DFT results

Within r2SCAN+rVV10, LaCoSi in P4/nmm is found to have a vibrational entropy at 50 K of 7.8 J/(mol K), a vibrational entropy at 100 K of 27.3 J/(mol K), a vibrational entropy at 200 K of 63.0 J/(mol K), a vibrational entropy at 298 K of 88.8 J/(mol K), a vibrational entropy at 600 K of 138.3 J/(mol K) and a vibrational entropy at 1000 K of 176.1 J/(mol K).